compound; symmetry; functional; remark; bulk modulus [GPa]
hexagonal Lu₅Ge₃; P6₃/mcm, hexagonal; r²SCAN; -; 84
orthorhombic Mo₂WTaP₄; Pmm2, orthorhombic; PET-MAD-S 1.6 (machine-learned potential); -; 199
Mn2ZnIn; P4/mmm; r²SCAN; -; 79
trigonal TiNbZrN₃; P-3m1, trigonal; SevenNet-l3i5 (machine-learned potential); -; 270
rhombohedral AuMgBa₂; R3m, rhombohedral; r2SCAN+rVV10; -; 16
hexagonal Al₂CaSi₂; P6₃/mmc, hexagonal; PET-OMAD-S (machine-learned potential); -; 60
monoclinic FrAsH; C2/m, monoclinic; PET-MAD-S 1.6 (machine-learned potential); doubtful: it relaxed to a cell whose proportions differ from the given one's by over 8%; 11
cubic BeZn₃Se₄; P-43m, cubic; r2SCAN+rVV10; -; 71
monoclinic Ru₂Cr; C2/m, monoclinic; PET-OMat-S (machine-learned potential); -; 261
orthorhombic MnCoSiO₄; Pnma, orthorhombic; r2SCAN+U; -; 137
CrFeB8; P2/m; GGA-PBEsol; -; 288
tetragonal Ir₂SrBaSi₂; P4mm, tetragonal; r2SCAN+rVV10; -; 41
SrB2O3(OH)2; P21; r2SCAN+rVV10; -; 91
tetragonal ZnPt₉Co₂; P4/mmm, tetragonal; r²SCAN; -; 241
rhombohedral Fe₉Sc₂Y; R-3m, rhombohedral; r²SCAN; -; 116
tetragonal TcNb₃; P4/mmm, tetragonal; r²SCAN; -; 211
trigonal Cu₂Pd₃Mn; P-3m1, trigonal; r²SCAN; -; 162
orthorhombic CuCs₄Br₃; Cmmm, orthorhombic; GGA-PBEsol; -; 11
orthorhombic Bi₃Rh; Pnma, orthorhombic; r2SCAN+rVV10; -; 49
tetragonal MnVYSi₂; I-4m2, tetragonal; r²SCAN; -; 102
hexagonal Ba₁₂Cl₅F₁₉; P-62m, hexagonal; r²SCAN; -; 56
rhombohedral Ag₃Ba; R-3m, rhombohedral; r²SCAN; -; 42
trigonal Ti₂GaLiO₆; P-31m, trigonal; r²SCAN; -; 192
Li2B4O7; I41cd; r2SCAN0; -; 43
hexagonal SnZnBa; P6₃/mmc, hexagonal; r²SCAN; -; 40
rhombohedral Au₂NiSr₆; R-3, rhombohedral; r²SCAN; -; 17
tetragonal Pd₅CoSe; P4/mmm, tetragonal; r²SCAN; -; 152
cubic RhAsSe; P2₁3, cubic; r²SCAN; -; 143
tetragonal HfNb₈; I4/mmm, tetragonal; GGA-PBEsol; -; 168
monoclinic Cu₂GeTe₃; Cc, monoclinic; r2SCAN+rVV10; -; 58
rhombohedral AlFe₃Ti₂; R-3m, rhombohedral; GGA-PBEsol; -; 177
rhombohedral Mg₂LuSbO₆; R-3, rhombohedral; r²SCAN; -; 152